strontium calcium gold antimonide (SrCaAuSb) in #216 was studied in N12, where its VRH shear modulus G equals 27.07 GPa, its Hill Young's modulus E<sub>H</sub> equals 67.09 GPa, its single-crystal elastic constant C11 equals 88.74 GPa, its single-crystal elastic constant C12 equals 19.92 GPa and its single-crystal elastic constant C44 equals 23.04 GPa.
Within PET-MAD-S 1.6 (machine-learned potential), GaPSSe3 in P1 is found to have a VRH shear modulus G of 15.54 GPa, a Hill Young's modulus E<sub>H</sub> of 38.04 GPa, an isotropic Poisson ratio (VRH) of 0.224, a longitudinal wave velocity of the polycrystalline aggregate of 3.317 km s⁻¹, an aggregate shear-wave velocity V<sub>S</sub> of 1.979 km s⁻¹ and an elastic-constant Debye temperature T<sub>D</sub> of 220.8 K.
Within MACE-MPA-0 (machine-learned potential), the Ti-Cd-Au compound Ti<sub>2</sub>CdAu in #25 (superlattice with 3/3 periodicity) is found to have a VRH shear modulus G of 42.87 GPa, a Hill Young's modulus E<sub>H</sub> of 114.3 GPa, an isotropic Poisson ratio (VRH) of 0.333, a longitudinal wave velocity of the polycrystalline aggregate of 4.245 km s⁻¹, an aggregate shear-wave velocity V<sub>S</sub> of 2.124 km s⁻¹ and an elastic-constant Debye temperature T<sub>D</sub> of 272.2 K.
Within MACE-MPA-0 (machine-learned potential), ordered Hg<sub>0.5</sub>Zn<sub>0.5</sub>S<sub>0.5</sub>Te<sub>0.5</sub> in #160 is found to have a VRH shear modulus G of 15.69 GPa, a Hill Young's modulus E<sub>H</sub> of 41.90 GPa, a single-crystal elastic constant C11 of 62.57 GPa, a single-crystal elastic constant C12 of 30.31 GPa, a single-crystal elastic constant C13 of 27.85 GPa and a single-crystal elastic constant C33 of 88.02 GPa.